Calculated properties

crystal; space group; system; method; remark; formation enthalpy [eV]
LaNi8P2; #12; V_Ni^{0} center (next to 9 Ni and 1 P), 33-atom supercell, referenced to the pure elements; hybrid DFT (HSE06); doubtful: it includes the strain energy of another functional's geometry; 1.25
Gd3Ga5O12 garnet; -; V_Ga^{0} center, 24d site (0.38, 0, 0.25), Ga-rich conditions; DFT (r2SCAN); -; 8.82
AgCd2AlSe4; #121; V_Se^{0} center, 32-atom supercell, referenced to the pure elements; DFT (r2SCAN); -; 2.95